Simulation summary

Crystal  Space group  Theory  Result
C10H6N4O4  P2_1/c  r2SCAN+rVV10  energy above the convex hull 499 meV/atom; cohesive energy of the solid 5.10 eV/atom; calculated density 1.68 g/cm^3
RbCuCl2F  I4/mcm  r2SCAN+U  energy above the convex hull 34 meV/atom; calculated density 3.65 g/cm^3
RbAgF4  I4/mcm  r²SCAN  energy above the convex hull 9 meV/atom; cohesive energy of the solid 3.10 eV/atom; calculated density 4.08 g/cm^3
K3Sr2RhO6  C2/m  r²SCAN  energy above the convex hull 15 meV/atom; cohesive energy of the solid 4.22 eV/atom; calculated density 4.24 g/cm^3
Sr3MoN4  Pbca  r²SCAN  energy above the convex hull 0.0 meV/atom; cohesive energy of the solid 4.89 eV/atom; calculated density 4.67 g/cm^3
Rb2ZnPt2O6  C2/m  r²SCAN  energy above the convex hull 0.0 meV/atom; cohesive energy of the solid 4.04 eV/atom; calculated density 7.40 g/cm^3; DFT+SOC formation energy -1.201 eV/atom
Ba3Ni6V2O8(AsO4)4  P1  r2SCAN+U  energy above the convex hull 0.0 meV/atom; calculated density 5.14 g/cm^3
CaMn2O(PO4)2  Pnma  r2SCAN+U  energy above the convex hull 4 meV/atom; calculated density 3.55 g/cm^3